{"compound": "NbScO4", "space_group": "Cmmm", "method": "r²SCAN", "remark": "has imaginary modes; without LO-TO splitting", "highest Γ-point phonon frequency [cm^-1]": 807}
{"compound": "I41/amd HfSiO4(110)/P41212 TeO2(101)", "method": "r2SCAN+rVV10 with HSE06 band edges", "valence band lineup (HfSiO4 measured from TeO2) [eV]": -1.66, "conduction band lineup (HfSiO4 measured from TeO2) [eV]": 1.50}
{"compound": "NiPd5", "space_group": "C2/m", "system": "double counting: fixed, bands: pbesol, kelvin: 600", "method": "PBEsol+DMFT at 600 K with a fixed double counting, paramagnetic", "theoretical paramagnetic-phase band gap from dynamical mean-field theory [eV]": 0.0, "DMFT mass enhancement": 1.49, "Sommerfeld coefficient γ per formula unit from DMFT [mJ/(mol K²)]": 45.3, "DMFT long-time local moment along one axis in the paramagnetic state, maximum over sites [Bohr magnetons]": 0.72, "largest DMFT instantaneous local moment m_inst along the spin quantisation axis [Bohr magnetons]": 1.07}
{"compound": "ScLa3O6", "space_group": "R-3", "system": "at 600 kelvin", "method": "r²SCAN", "κL along a [W/mK]": 2.9, "κ_lat (b axis) [W/mK]": 2.9, "lattice thermal conductivity along the c axis [W/mK]": 2.6}